First-principles data

1. Na3AgHf2O6 (C2/m): r²SCAN formation energy -2.6 eV/atom
2. ZrO2 (P42/nmc), +3% uniaxial strain along [110]: HSE06@PBE theoretical band gap 5.8 eV [lab value: unstrained ZrO2 (tetragonal, P42/nmc): band gap 5.8 eV]